First-principles data

Calculations on TlGaSeTe (Fmmm) with DFT (PBE) yield a conventional cell volume (Z = 8) of 975.9 Å³.
With r²SCAN+rVV10, we obtain for RbAuTe (Pmma) a unit-cell volume of 212.5 Å³ and a number of formula units Z of 2.
With r2SCAN meta-GGA, we obtain for LaCuAs2 (I4/mmm) a unit cell volume of 333.4 Å³, a number of formula units Z of 4 and a volume per atom of 20.84 Å³.
Calculations on 4H-SnS2 with DFT-LDA yield a volume of the conventional unit cell of 129.5 Å³ and a number of formula units Z of 2.
Calculations on Mo2Ru (I4/mmm) with HSE06 hybrid DFT yield a unit-cell volume of 89.54 Å³ and a number of atoms in the cell of 6.
Calculations on Ta4ReSi3 (I4/mcm) with r2SCAN meta-GGA yield a unit-cell volume of 487.0 Å³ and a number of formula units Z of 4.
Calculations on UBi2 (P4/nmm) with PET-OMat-S (machine-learned potential) (remark: not the ground state) yield a unit cell volume (6 atoms) of 180.9 Å³ and a volume per atom of 30.15 Å³.
With HSE06 hybrid DFT, we obtain for SrCa5Ga4P8 (C2) a unit cell volume of 822.1 Å³, a number of formula units Z of 2 and a volume per atom of 22.83 Å³.
Calculations on olivine-type LiMgPO4 with SevenNet-0 (machine-learned potential) yield a unit-cell volume (28 atoms) of 290.8 Å³.
With r²SCAN+rVV10, we obtain for IrNb9Se20 (P-1) a cell volume (30 atoms) of 661.8 Å³ and a volume per atom of 22.06 Å³.
Calculations on Cu4Si2SeSTe4 (Cm) with PET-OMAD-S (machine-learned potential) yield a volume of the conventional unit cell (24 atoms) of 553.8 Å³.
With SevenNet-l3i5 (machine-learned potential), we obtain for Pb2TeO5 (C2/m) a volume of the conventional unit cell of 596.3 Å³, a number of formula units Z of 4 and a volume per atom of 18.63 Å³.
Calculations on Hf2TaSe2S4 (R-3m) with r2SCAN meta-GGA yield a volume of the conventional unit cell (hexagonal axes) of 1270 Å³ and a number of formula units Z of 6.
Calculations on YGaO3 (C2/m) with DFT (PBE) yield a volume of the unit cell (Z = 4) of 277.3 Å³ and a volume per atom of 13.87 Å³.
Calculations on BaHgTiSe4 (Ama2) with r2SCAN meta-GGA yield a volume of the unit cell of 852.0 Å³ and a number of formula units Z of 4.
With r2SCAN meta-GGA, we obtain for Ta4TiCrFe2 (P4/mmm) (remark: doubtful) a conventional cell volume (Z = 1) of 121.0 Å³.
Calculations on AgInSiSe4 (I-4) with PET-OMAD-S (machine-learned potential) yield a cell volume V (14 atoms) of 348.2 Å³.
With B3LYP, we obtain for trigonal Se (P3_221) (remark: it relaxed far from the starting structure) a conventional cell volume of 124.7 Å³ and a number of atoms in the cell of 3.
Calculations on SrLu2O4 (Pnma) with r2SCAN meta-GGA yield a conventional cell volume of 389.2 Å³ and a number of atoms in the cell of 28.
Calculations on La5Cu (P4/mmm) with AM05 yield a volume of the unit cell of 183.0 Å³ and a number of formula units Z of 1.
Calculations on Hg2GePbP4 (I-4) with rVV10 yield a unit cell volume (Z = 2) of 415.1 Å³.
Calculations on Nd2Ti3O8Cl2 (Pbcn) with r²SCAN+rVV10 yield a unit cell volume of 850.8 Å³ and a number of atoms in the cell of 60.
With r²SCAN+D3(BJ), we obtain for Ti3S2O4 (C2/m) a unit cell volume (Z = 2) of 273.4 Å³.
With r²SCAN-L, we obtain for Rh2CuSi (Fm-3m) a unit cell volume of 203.4 Å³ and a number of atoms in the cell of 16.